Ti2Ni12AlGa in I4/mmm by DFT-PBEsol -> volume of the conventional unit cell (32 atoms) 354.7 Å³
rubidium lanthanum indium telluride (RbLa4InTe4) in P-3m1 by r2SCAN+rVV10 -> volume of the conventional unit cell (20 atoms) 737.2 Å³
YZr7 in Fm-3m by DFT (r2SCAN) -> volume of the conventional unit cell 772.5 Å³, number of formula units Z 4
Bi4Te5Se in R3m by r2SCAN+D3(BJ) -> volume of the conventional unit cell (hexagonal axes) 1019 Å³, number of atoms in the cell 30
Ti3Mn4Os2Si3 in Imm2 by DFT-PBE -> volume of the conventional unit cell (Z = 2) 305.0 Å³
La4NP2Sb in Cmcm by DFT-PBEsol -> volume of the conventional unit cell (32 atoms) 882.3 Å³
Rh3Ni in Fmmm by PET-OMat-S (machine-learned potential) -> volume of the conventional unit cell (Z = 4) 213.1 Å³, volume per atom 13.32 Å³
CsCl-type lanthanum antimonide by DFT (r2SCAN) -> volume of the conventional unit cell (2 atoms) 62.66 Å³
TlSrO6Cl in P312 by MACE-MPA-0 (machine-learned potential) -> volume of the conventional unit cell (Z = 1) 134.8 Å³
hafnium zirconium nitride (HfZr2N) in P63/mmc by r2SCAN+rVV10 -> volume of the conventional unit cell (8 atoms) 141.8 Å³
WSnS3Se in P3m1 by PBE+D3(BJ) -> volume of the conventional unit cell (6 atoms) 120.8 Å³
Sc4La2As2S in Cm by DFT (r2SCAN) -> volume of the conventional unit cell (18 atoms) 435.7 Å³
Ba-Ca-Pd-Cu compound BaCa3Pd6Cu2 in R3m by MACE-MPA-0 (machine-learned potential) -> volume of the conventional unit cell (hexagonal axes) 707.2 Å³, number of formula units Z 3
NbVO4 in Pbcn by hybrid DFT (HSE06) -> volume of the conventional unit cell (Z = 4) 256.8 Å³
Ag2LiSO4F in P-42m by optB86b-vdW -> volume of the conventional unit cell (9 atoms) 115.5 Å³, volume per atom 12.83 Å³
La-Y compound LaY4 in R-3m by DFT (r2SCAN) -> volume of the conventional unit cell (hexagonal axes) 514.8 Å³, number of atoms in the cell 15
Bi2P2S3 in C2/m by AM05 (remark: doubtful: the cells may differ in a second way, such as a distortion that only some of them made, so their differences needn't come from the stated change) -> volume of the conventional unit cell 304.0 Å³, number of atoms in the cell 14, volume per atom 21.71 Å³
Zn-Cd-Zr-Bi compound ZnCd3Zr4Bi4 in I4mm by BEEF-vdW -> volume of the conventional unit cell 617.2 Å³, number of formula units Z 2
Nb12CdSb3 in Fm-3 by revTPSS -> volume of the conventional unit cell 1165 Å³, number of atoms in the cell 64
lead hafnium titanium oxide (Pb2HfTiO6) in Fm-3m by PET-MAD-S 1.6+D3(BJ) (machine-learned potential) -> volume of the conventional unit cell 518.9 Å³, number of formula units Z 4
Rb(HF)F·H2O in Pc by DFT (r2SCAN) -> volume of the conventional unit cell (Z = 2) 167.6 Å³
rubidium silver zinc bromide (RbAgZnBr4) in I-4 by DFT (r2SCAN) -> volume of the conventional unit cell (Z = 2) 537.7 Å³
Ba-Au compound Ba2Au in Fm-3m by hybrid DFT (HSE06) -> volume of the conventional unit cell (12 atoms) 516.4 Å³
strontium disilicide in P-3m1 by mBEEF -> volume of the conventional unit cell 70.49 Å³, number of atoms in the cell 3